Q: What does PBEsol give for CsPt₃S₄ (P6/mmm, hexagonal)?
A: The conventional cell volume (8 atoms) is 211.4 Å³ and the volume per atom is 26.43 Å³.

Q: What does revTPSS give for Rb₂K₂OBr₂ (I4/mmm, tetragonal)?
A: The unit cell volume is 481.7 Å³ and the number of formula units Z is 2.

Q: What does r2SCAN give for ordered LaSe₀.₇₅S₁.₂₅ (P1, triclinic)?
A: The unit-cell volume is 292.6 Å³ and the number of atoms in the cell is 12.

Q: What does PBEsol give for ScTiC₂ (R3̄m, rhombohedral)?
A: The cell volume (hexagonal axes) is 132.7 Å³ and the number of atoms in the cell is 12.

Task: estimate the SevenNet-0 (machine-learned potential) result for NaInSnF₆ (P312, trigonal).
Answer: volume of the unit cell (Z = 1) 169.4 Å³

Q: What does optB88-vdW give for MoPI (P6̄m2, hexagonal)?
A: The unit-cell volume is 151.6 Å³ and the number of formula units Z is 2.

Task: estimate the r2SCAN result for Pd2CuBe (P4/mmm).
Answer: volume of the unit cell (4 atoms) 48.64 Å³

Q: What does PBE+U give for La₄AgFeO₈ (Cmmm, orthorhombic)?
A: The cell volume is 424.8 Å³, the number of formula units Z is 2 and the volume per atom is 15.17 Å³.

Q: What does rVV10 give for C12H12Cl4AgN2 (P-1)?
A: The volume of the unit cell is 358.7 Å³ and the number of atoms in the cell is 31.

Q: What does HSE06 give for Ba₃Sr₂CaO₆ (C2, monoclinic)?
A: The volume of the unit cell is 446.7 Å³, the number of formula units Z is 2 and the volume per atom is 18.61 Å³.

Q: What does PET-OMat-S (machine-learned potential) give for In₄AsSb₃ (Fmm2, orthorhombic)?
A: The cell volume is 1110 Å³ and the number of formula units Z is 4.

Task: estimate the r2SCAN result for TlAlS2 (I4/mcm).
Answer: cell volume 397.7 Å³, number of atoms in the cell 16 and volume per atom 24.86 Å³

Task: estimate the PET-OMat-S (machine-learned potential) result for tetragonal TiIr.
Answer: conventional cell volume 30.19 Å³, number of formula units Z 1 and volume per atom 15.10 Å³

Q: What does optB86b-vdW give for CsSb4O6Cl (P6/mmm)?
A: The volume of the conventional unit cell is 276.0 Å³ and the number of formula units Z is 1.

Task: estimate the r2SCAN result for Na₂Li₂ZrS₄ (C2/m, monoclinic).
Answer: unit-cell volume 375.7 Å³ and number of atoms in the cell 18

Task: estimate the PBE result for Li₄C₂SO₅ (C2, monoclinic).
Answer: cell volume V (24 atoms) 272.1 Å³ and volume per atom 11.34 Å³